orthorhombic GeRuTm (No. 62)
functional: DFT (r2SCAN)
intraband plasma frequency Ωp: 3.2 eV
root-mean-square Fermi velocity: 0.30 ×10⁶ m/s
DOS at EF summed over both spin channels: 0.80 per eV per atom
λep: 0.60
electron–phonon transport coupling constant λtr: 0.61
energy below which phonons contribute 50% of the transport coupling constant λtr: 13 meV

trigonal Pt3Se10SnZr (No. 156), at a pressure of 3 GPa
functional: r2SCAN+D3(BJ)
remark: without LO-TO splitting
ω_max(Γ): 273 cm⁻¹

HP2-S2Si, S vacancy, 4e site (0.41, 0.14, 0.58)
functional: DD-RSH-CAM
(2+/0) thermodynamic transition level above the valence band edge: 1.37 eV
(2+/0) thermodynamic transition level below the conduction band edge: 3.31 eV
(0/−) thermodynamic transition level above the valence band edge: 4.04 eV
(0/−) thermodynamic transition level below the conduction band edge: 0.65 eV
(−/2−) thermodynamic transition level above the valence band edge: 4.42 eV
(−/2−) thermodynamic transition level below the conduction band edge: 0.27 eV

Pd5AuBi2 (Pmma)
functional: DFT (r2SCAN)
n(Bi 6p) per atom summed over filled states: 3.1
mean energy of the filled bismuth 6p states measured from the Fermi level: -4.09 eV

rhombohedral AlSeSn (No. 166), holes
functional: HSE06 + SOC
maximum S²σ/τ at 300 K: 5.3 ×10¹⁰ W/(m K² s)

cubic AlAuCr4S8 (No. 216)
functional: DFT (r2SCAN)
total magnetic moment per atom: 0.0 Bohr magnetons per atom

SrCrCoPdP3 (Cmcm)
functional: DFT (r2SCAN)
formation enthalpy: -0.6 eV atom⁻¹

monoclinic AgAmRaS3 (No. 12)
functional: hybrid DFT (HSE06)
calculated bandgap: 1.3 eV